DFT results

C10H10F2O4S2 [P-1] by r2SCAN+rVV10 → effective mass of electrons 4.70 m₀
Hf2ZrTiO8 [#111] by LAK → effective mass of electrons 2.16 m₀
C18H12N4 [#2], under an applied pressure of 2 GPa by rVV10 → effective mass of electrons 0.76 m₀
YInSe2 [R3m] by r2SCAN+rVV10 → effective mass of electrons 0.49 m₀